Computed values

Crystal & Space group & Functional & Result \\
\hline
Cd$_3$GeBr$_8$ & R$\bar{3}$m & r2SCAN+rVV10 & E above hull 8 meV per atom; crystal binding energy relative to isolated atoms 2.58 eV atom⁻¹; mass per unit volume 5.01 g/cm^3 \\
FrSO3F & P21/c & r2SCAN & E above hull 0.0 meV per atom; mass per unit volume 4.50 g/cm^3; ΔE$_f$ with SOC -1.963 eV atom⁻¹ \\
SrCo(SeO$_4$)$_2$ & R$\bar{3}$ & r2SCAN+U & E above hull 51 meV per atom; mass per unit volume 4.67 g/cm^3 \\
C$_6$H$_9$KO$_8$ & P2$_1$ & r2SCAN+rVV10 & E above hull 153 meV per atom; crystal binding energy relative to isolated atoms 4.67 eV atom⁻¹; mass per unit volume 1.96 g/cm^3 \\
Na$_4$GaIr$_3$S$_8$ & R$\bar{3}$m & r2SCAN & E above hull 23 meV per atom; crystal binding energy relative to isolated atoms 4.17 eV atom⁻¹; mass per unit volume 5.75 g/cm^3; ΔE$_f$ with SOC -0.911 eV atom⁻¹ \\
KPaP$_2$ & R$\bar{3}$m & r2SCAN+rVV10 & E above hull 0.0 meV per atom; crystal binding energy relative to isolated atoms 4.76 eV atom⁻¹; mass per unit volume 5.02 g/cm^3; ΔE$_f$ with SOC -1.059 eV atom⁻¹ \\
Ba$_6$Sb$_3$As & P2$_1$/c & r2SCAN+rVV10 & E above hull 67 meV per atom; crystal binding energy relative to isolated atoms 3.73 eV atom⁻¹; mass per unit volume 4.60 g/cm^3; ΔE$_f$ with SOC -1.249 eV atom⁻¹ \\
Na$_2$BaMg(PO$_4$)$_2$ & P$\bar{3}$ & r2SCAN & E above hull 0.0 meV per atom; crystal binding energy relative to isolated atoms 5.34 eV atom⁻¹; mass per unit volume 3.90 g/cm^3 \\
Hg$_2$SnBr$_2$ & R$\bar{3}$m & r2SCAN+rVV10 & E above hull 135 meV per atom; crystal binding energy relative to isolated atoms 1.95 eV atom⁻¹; mass per unit volume 6.67 g/cm^3; ΔE$_f$ with SOC -0.331 eV atom⁻¹ \\
AuInCl$_4$ & I$\bar{4}$ & r2SCAN+rVV10 & E above hull 203 meV per atom; crystal binding energy relative to isolated atoms 2.83 eV atom⁻¹; mass per unit volume 4.62 g/cm^3; ΔE$_f$ with SOC -0.861 eV atom⁻¹ \\
K4IrO5 & I4 & r2SCAN & E above hull 22 meV per atom; crystal binding energy relative to isolated atoms 3.82 eV atom⁻¹; mass per unit volume 4.09 g/cm^3; ΔE$_f$ with SOC -1.352 eV atom⁻¹ \\
Ba$_3$ZrV$_2$O$_9$ & C2 & r2SCAN+U & E above hull 45 meV per atom; mass per unit volume 6.25 g/cm^3 \\